1T-TiS$_2$ by optB88-vdW => volume of the unit cell (3 atoms) 58.02 Å³
Sr$_2$N$_2$Cl [C2/c] by PBEsol => volume of the unit cell 384.8 Å³, number of formula units Z 4, volume per atom 19.24 Å³
CuBiS$_2$ [Fdd2] by MACE-MPA-0+D3(BJ) (machine-learned potential) (remark: doubtful: it relaxed to a cell whose proportions differ from the given one's by over 8%) => volume of the unit cell (32 atoms) 662.2 Å³, volume per atom 20.69 Å³
D019 Ti3Ga [P63/mmc] by r²SCAN => volume of the unit cell (Z = 2) 129.2 Å³, volume per atom 16.15 Å³